1. Sc2Ir2B (space group Pmmm): r²SCAN volume of the conventional unit cell 78.30 Å³, number of atoms in the cell 5
2. Cs2AuTlI6 (space group #123): PBE conventional cell volume 455.2 Å³, number of formula units Z 1
3. Ga2Al3PAs4 (space group #44): GFN1-xTB (tight binding) volume of the conventional unit cell (20 atoms) 446.9 Å³, volume per atom 22.35 Å³
4. KAgCuBr5 (space group C2/c): r2SCAN+rVV10 cell volume (Z = 4) 936.6 Å³, volume per atom 29.27 Å³
5. Ti3MoC3 (space group #63): r²SCAN cell volume V 315.0 Å³, number of formula units Z 4
6. RuPdAs (space group #216): optB86b-vdW unit-cell volume 191.3 Å³, number of formula units Z 4, volume per atom 15.94 Å³
7. NaSrSbCl6 (space group #149): PBEsol volume of the conventional unit cell (Z = 1) 262.1 Å³, volume per atom 29.12 Å³
8. AgAu2NbTe4 (space group #111): r2SCAN+rVV10 unit cell volume (Z = 1) 243.8 Å³, volume per atom 30.47 Å³
9. B4N2AsP (space group #160): SevenNet-0 (machine-learned potential) (remark: doubtful: it relaxed to a cell whose proportions differ from the given one's by over 8%) unit cell volume (hexagonal axes, 24 atoms) 215.1 Å³
10. rock-salt LaSe (space group Fm-3m): RPBE conventional cell volume (8 atoms) 233.6 Å³
11. AlSi2 (space group #166): PBEsol unit cell volume (hexagonal axes, 9 atoms) 155.3 Å³
12. In7N2P3As2 (space group #8): PBEsol unit-cell volume (28 atoms) 633.9 Å³, volume per atom 22.64 Å³
13. K3Mg2F7 (space group #139): r2SCAN0 volume of the conventional unit cell (Z = 2) 326.4 Å³, volume per atom 13.60 Å³
14. Cu2InAlO4 (space group P2/m): PBEsol volume of the unit cell 93.74 Å³, number of atoms in the cell 8
15. Ba2In2AsP (space group #31): r²SCAN volume of the unit cell 375.8 Å³, number of formula units Z 2
16. ZnPdV2O6 (space group #12): r2SCAN+U unit cell volume 264.4 Å³, number of atoms in the cell 20